According to HSE06 hybrid DFT, tetragonal Ga3GeIr4 (P4/mmm, no. 123) (on the lattice of Co4Ga3Ge) has a calculated Eg of 0.00 eV.

According to HSEsol, cubic B6La (Pm-3m, no. 221) has a calculated Eg of 0.00 eV.

According to HSE06 hybrid DFT, Na2Pd(SeO4)2 (P-1) has a calculated Eg of 3.78 eV.

At the HLE17 level, Au2HgSnTeSe3 (Cm) shows a calculated Eg of 0.00 eV.

At the r2SCAN+U level, tetragonal MnO2Zn (I-42d, no. 122) shows a calculated Eg of 1.17 eV.

At the r2SCAN meta-GGA level, MgGa26N27 (F-43m) shows a calculated Eg of 0.00 eV.

At the r2SCAN meta-GGA level, Lu3O4At (P4/mmm) shows a calculated Eg of 1.82 eV.

According to r2SCAN+rVV10, orthorhombic Ba4Cd3Gd2S10 (Cmc2_1, no. 36) has a calculated Eg of 2.16 eV.

According to DFT-LDA, cubic Be4OS3 (P-43m, no. 215) (on the lattice of Be4Se3O) has a calculated Eg of 2.40 eV.

At the HSE06+D3 level, orthorhombic Ag2GeSTe2 (Cmc2_1, no. 36) shows a calculated Eg of 0.85 eV.

According to r2SCAN meta-GGA, tetragonal SbTaTi2 (P4_2/mmc, no. 131) has a calculated Eg of 0.00 eV.

According to TPSS, orthorhombic Si3Ti2V (Amm2, no. 38) (+1.6% biaxial strain in the (100) plane, other dimensions held) has a calculated Eg of 0.00 eV.

According to HSE06 hybrid DFT, HgNb2O6 (C2/m) has a calculated Eg of 3.62 eV.

At the HSE06 hybrid DFT level, monoclinic GaNPbSr2 (P2_1/m, no. 11) shows a calculated Eg of 0.00 eV.

At the MS-B86bl level, hexagonal CoPd5 (P-62m, no. 189) (+1.5% biaxial strain in the (10-10) plane) shows a calculated Eg of 0.00 eV.

At the HSE06 hybrid DFT level, CaNb4O11 (P6322) shows a calculated Eg of 4.24 eV.

At the HSE06 hybrid DFT level, rhombohedral BaO6OsRb2 (R-3, no. 148) shows a calculated Eg of 2.22 eV.

At the r2SCAN+U level, tetragonal F6K2MnNa (I4/mmm, no. 139) shows a calculated Eg of 1.67 eV.

At the GGA-PBEsol level, Ti2AlAg (P4/mmm) shows a calculated Eg of 0.00 eV.

At the r2SCAN+D4 level, rhombohedral InS (R-3m, no. 166) shows a calculated Eg of 1.21 eV. Experiment gives InS (orthorhombic, Pnnm) a band gap of 2.07 eV (4.2 K).

According to PBE0, cubic AlN4Sc3 (Pm-3m, no. 221) (at 15 GPa) has a calculated Eg of 2.00 eV.

According to HSE06 hybrid DFT, triclinic C15H10ClFO3S (P-1, no. 2) has a calculated Eg of 4.21 eV.

According to r2SCAN meta-GGA, cubic CaIn2O4 (Fd-3m, no. 227) has a calculated Eg of 2.65 eV. Measurements on CaIn2O4 (Pnma) find a band gap of 3.2 eV (powder, approximate, RuO2-loaded photocatalyst).

According to r2SCAN meta-GGA, orthorhombic AgBrF3HSr3 (Pmmn, no. 59) has a calculated Eg of 0.00 eV.